Calculated properties

compound; space group; method; result
TiAl; Pnma; PET-OMAD-S (machine-learned potential); conventional cell volume (8 atoms) 127.0 Å³
TiSnS2Se2; Cm; r2SCAN+D3(BJ); "conventional cell volume 276.1 Å³; number of atoms in the cell 12"
TiRh2Sn; Immm; PET-OMAD-S (machine-learned potential); "conventional cell volume 121.9 Å³; number of atoms in the cell 8"
FeRh2Ge; I4/mmm; MACE-MPA-0 (machine-learned potential); "conventional cell volume 110.3 Å³; number of formula units Z 2; volume per atom 13.79 Å³"
C13H14N6O3; P-1; r2SCAN+rVV10; conventional cell volume (Z = 2) 717.1 Å³
Bi8Se9; R-3m; r2SCAN+rVV10; "conventional cell volume (hexagonal axes) 1518 Å³; number of atoms in the cell 51"
Hf3GeC2; P63/mmc; revTPSS; "conventional cell volume 174.8 Å³; number of atoms in the cell 12"
In4TeSe2S; P2/m; HSE06+D3; "conventional cell volume 495.3 Å³; number of formula units Z 2"
GeSi3O8; C2/m; AM05; "conventional cell volume 199.5 Å³; number of formula units Z 2; volume per atom 8.314 Å³"
stannite CuZn2InS4; -; PET-MAD-S 1.6 (machine-learned potential); "conventional cell volume (Z = 2) 326.4 Å³; volume per atom 20.40 Å³"
HfZr2N3; C2/m; PET-OMAD-S (machine-learned potential); "conventional cell volume 139.7 Å³; number of formula units Z 2; volume per atom 11.64 Å³"
double perovskite Ca2FeIrO6; -; r²SCAN; "conventional cell volume 226.2 Å³; number of formula units Z 2"
Gd2Co2AlC; Immm; r²SCAN; conventional cell volume (Z = 2) 209.2 Å³
Nb3VO10; Pm; rVV10; "conventional cell volume (Z = 1) 178.4 Å³; volume per atom 12.74 Å³"
SrBiSb; P21/m; r2SCAN+rVV10; conventional cell volume (Z = 2) 195.9 Å³
Rb2PdS6; C2/m; r2SCAN+rVV10; "conventional cell volume (36 atoms) 906.5 Å³; volume per atom 25.18 Å³"
Ba3Mg3In2Ga; P-62m; r2SCAN+SOC; "conventional cell volume (9 atoms) 294.0 Å³; volume per atom 32.67 Å³"
AlMo5; Cmmm; r²SCAN; "conventional cell volume 185.7 Å³; number of formula units Z 2"
K2SrSnO4; I-4; HSE; conventional cell volume (Z = 2) 334.1 Å³
Nb5N4; Pmn21; r²SCAN; conventional cell volume (72 atoms) 834.5 Å³
Zr5Hg; P4/mmm; MS-PBEl; "conventional cell volume 135.6 Å³; number of atoms in the cell 6"
Cs2SH2Br4; I4/mmm; HSE; conventional cell volume (Z = 2) 607.8 Å³
SnS; P-6m2; PET-OMat-S (machine-learned potential); conventional cell volume (Z = 1) 50.24 Å³
CaPd2As2; I4/mmm; PET-OMat-S (machine-learned potential); "conventional cell volume (Z = 2) 194.7 Å³; volume per atom 19.47 Å³"
PtAg15; P-6m2; HSE; "conventional cell volume (16 atoms) 280.9 Å³; volume per atom 17.55 Å³"
Cd4ZnSSe4; Imm2; r²SCAN; "conventional cell volume 537.8 Å³; number of atoms in the cell 20; volume per atom 26.89 Å³"
Ba4GeBr4; P-1; GGA-PBEsol; "conventional cell volume 378.7 Å³; number of atoms in the cell 9"
ErIr2B2; Fddd; GGA-PBE; "conventional cell volume 583.2 Å³; number of atoms in the cell 40"
Hf4Fe3Rh; P4/mmm; r²SCAN; conventional cell volume (8 atoms) 127.5 Å³
Ba3Al2MoO9; P-3m1; PET-OMAD-S (machine-learned potential); "conventional cell volume (Z = 1) 183.3 Å³; volume per atom 12.22 Å³"
C13H19NO5; P21; r2SCAN+rVV10; conventional cell volume (76 atoms) 640.7 Å³
TiAl2; I41/amd; GGA-PBEsol; "conventional cell volume 373.4 Å³; number of atoms in the cell 24"